Simulation summary

Within r²SCAN, the (201) surface plane of HfZr2P (space group P42/n, No. 86) is found to have an electron work function of 3.46 eV.

The (100) surface of GdIrSi3 (space group I4mm) was studied in r²SCAN, where its electron work function equals 4.26 eV.

The (001) surface plane of Ca2NiRhSn4 (space group Amm2, No. 38) (top layer Ca, then 2 Sn and Ni) was studied in r²SCAN, where its electron work function equals 2.88 eV.

The (112) surface plane of V2Mo3H (space group I-4m2, No. 119) was studied in GGA-PBEsol, where its electron work function equals 4.13 eV.

The (10-10) surface plane of Ta2WC3 (space group P63mc, No. 186) was studied in r²SCAN, where its electron work function equals 4.08 eV.

The (001) surface plane of MgPd5As (space group P4/mmm, No. 123) (top layer a half-occupied layer of As, then 2 Pd) was studied in r²SCAN, where its electron work function equals 5.06 eV.

The (100) surface plane of WRuNi2 (space group I4/mmm, No. 139) (thickness t = 7.3 Å) was studied in GGA-PBEsol, where its electron work function equals 4.73 eV.

Within r²SCAN, the (112) surface plane of MoRhP (space group Pnma, No. 62) is found to have an electron work function of 4.58 eV.

A sheet of HfZrS2Te2 (+1% uniaxial strain in its plane, at right angles to a shortest lattice vector) was studied in GGA-PBEsol, where its electron work function equals 5.07 eV.

The (11-21) surface plane of HfFeGe (space group P-62m, No. 189) (top layer 2 Ge, then 2 Hf) was studied in r²SCAN, where its electron work function equals 4.46 eV.

The (10-11) surface of Fe2Sb3 (space group R-3c) (5.2 Å film) was studied in r²SCAN (remark: doubtful), where its electron work function equals 4.68 eV.